Calculated properties

MgCd4O5 (I-4) by r2SCAN with spin–orbit coupling (remark: The undoped crystal's own electrons and holes change the coefficient by 10 μV/K or more up to 10¹⁸ per cm³ at 600 K and up to 10¹⁹ at 900 K, and the second set's often at heavier doping and lower temperature too. Those values, of which some even have their sign reversed, hang on the gap, and on giving electrons and holes the same relaxation time. r2SCAN usually makes a gap too narrow. HSE06 gives these bands a gap of 1.62 eV) => σ/τ at zero doping and T = 600 K 0.014 ×10¹⁸ per Ω m s, σ/τ at zero doping and T = 900 K 0.22 ×10¹⁸ per Ω m s
GaPF6 (R-3) by the Bethe-Salpeter equation (on r2SCAN's bands) => BSE binding energy of the lowest singlet exciton 1.633 eV, energy of the first bright exciton relative to the lowest singlet exciton 0.000 meV, offset above S1 of the lowest singlet exciton that is not optically dark 0.000 meV, total oscillator strength of the lowest bright exciton 14.20 per nm³, first bright exciton's oscillator strength in its most strongly absorbed polarisation 21.3 per nm³, exciton singlet–triplet splitting 2572.5 meV
Bi2PuO6 (Immm) by DFT (r2SCAN) => on-site magnetic moment m_Bi -0.04 μB, on-site magnetic moment m_Pu 2.84 μB
Al4Si(1 0 1) slab (I4/m), thickness t = 13.5 Å by DFT (LDA) => theoretical energy gap 0.00 eV
Sr2Pd5In4 (Fmmm) by DFT (r2SCAN) => DOS at EF 0.36 per eV per atom
MgSeO3·2H2O (P2_1/c) by DFT (r2SCAN) => vibrational contribution to the free energy at 50 K 160 meV atom⁻¹, vibrational contribution to the free energy at 100 K 159 meV atom⁻¹, vibrational contribution to the free energy at 200 K 153 meV atom⁻¹, vibrational contribution to the free energy at 298 K 141 meV atom⁻¹, vibrational contribution to the free energy at 600 K 77 meV atom⁻¹, vibrational contribution to the free energy at 1000 K -53 meV atom⁻¹
Nb6Mo2Ga (P-3m1) by DFT (r2SCAN) => maximum ρλ over the transport axes 16.2 ×10⁻¹⁶ Ω m²
Fr3MnCl5 (I4/mcm) by r2SCAN+U+rVV10 => Mn–Cl nearest-neighbor distance 2.36 Å, Fr–Cl nearest-neighbor distance 3.46 Å